Simulation summary

formula & symmetry & theory & shortest distance from Pd to another atom [Å] \\
\hline
Pd5Cu3 & C2/m & r²SCAN & 2.446 \\